First-principles data

## cubic MgY$_{3}$C (Pm$\bar{3}$m, No. 221)
LAK results
unit cell volume: 127.6 Å³
number of formula units Z: 1
volume per atom: 25.51 Å³

## Ge2Te3 (P-31m)
r2SCAN+rVV10 results
unit cell volume (Z = 2): 294.7 Å³